DFT results

[PBEsol] In2AlNAs2 [I-4m2]: minimum optical phonon frequency ω_min at the Γ point (imaginary modes negative) = 59.86 cm⁻¹
[PET-OMat-S (machine-learned potential)] calcium difluoride (CaF2) [Fm-3m], biaxial ε∥ = +2%, (111) plane: E_strained − E_unstrained = 4.061 meV atom⁻¹, mean in-plane stress (negative in compression) = 2.256 GPa
[GW (G0W0 from r²SCAN)] Hg2SnSe4 [I-4]: calculated band gap Eg = 1.08 eV
[mBJ] chalcopyrite copper indium disulfide [I-42d]: calculated TB-mBJ direct–fundamental bandgap difference ΔEg = 0.00 eV
[r2SCAN] Pt5SnP [P4/mmm]: ΔHf = -0.41 eV atom⁻¹
[r²SCAN+rVV10] Ca2ZnWO6 [P21/c]: calculated band gap Eg = 3.50 eV
[r²SCAN+rVV10] CsCl-type LuRh: net magnetization = 0.00 μB/atom
[r2SCAN] ErNb4C5 [C2/m]: ΔHf = -0.63 eV atom⁻¹